Simulation summary

Formula	Space group	Method	Result
Y3ScO6	Ia-3	HSE06	cell volume 1126 Å³; number of formula units Z 8
hexagonal ZnTe (zinc telluride)	No. 181	MACE-MPA-0 (machine-learned potential)	cell volume (Z = 3) 159.4 Å³
LiPdF6	R-3	r2SCAN+rVV10	cell volume (hexagonal axes) 267.4 Å³; number of atoms in the cell 24
tetragonal NdLiSi	No. 129	vdW-DF-cx	cell volume 126.0 Å³; number of formula units Z 2
Rb3InSb2	Ibam	r2SCAN+rVV10	cell volume 1019 Å³; number of formula units Z 4
hexagonal In2CrZr6	No. 189	r²SCAN	cell volume 200.8 Å³; number of formula units Z 1
monoclinic NiPdCoRuSi8	No. 8	r²SCAN	cell volume 337.8 Å³; number of atoms in the cell 24
orthorhombic ZnCaO2	No. 62	r²SCAN	cell volume 190.2 Å³; number of formula units Z 4
cubic Fe4ReV	No. 216	SevenNet-0 (machine-learned potential)	cell volume 269.3 Å³; number of atoms in the cell 24
cubic TiRaO3	No. 221	OFR2	cell volume (5 atoms) 65.53 Å³; volume per atom 13.11 Å³
Mg3Pb3Se5Te	P3m1	PET-OMat-S+D3(BJ) (machine-learned potential)	cell volume 392.8 Å³; number of atoms in the cell 12
monoclinic MoNbSi4	No. 12	HSE06	cell volume (12 atoms) 166.3 Å³
tetragonal HgAg3Y4	No. 123	PBEsol	cell volume 187.0 Å³; number of atoms in the cell 8; volume per atom 23.37 Å³
monoclinic CrScCa2O6	No. 14	r2SCAN+U	cell volume 225.8 Å³; number of formula units Z 2
trigonal GaInSc2O6	No. 164	vdW-DF-C09	cell volume 123.0 Å³; number of atoms in the cell 10
tetragonal Co2ZrMg	No. 123	r²SCAN	cell volume 61.96 Å³; number of atoms in the cell 4
Pt3Zn	P4/mmm	SevenNet-l3i5 (machine-learned potential)	cell volume (4 atoms) 60.42 Å³
LiTa3N4	Pmma	r²SCAN	cell volume (Z = 2) 160.6 Å³
MnNi6AlH	P4mm	r²SCAN	cell volume (18 atoms) 181.1 Å³
HfTiO4	P2/c	r2SCAN+U	cell volume 133.3 Å³; number of atoms in the cell 12
orthorhombic CoFe2	No. 69	MEAM (force field)	cell volume (Z = 4) 138.1 Å³
monoclinic Be2SiON2	No. 5	r²SCAN	cell volume 753.6 Å³; number of formula units Z 16
orthorhombic HfCuTlSe3	No. 63	r²SCAN	cell volume (24 atoms) 573.6 Å³
tetragonal ZnPd6Nb	No. 123	PBEsol	cell volume 116.8 Å³; number of formula units Z 1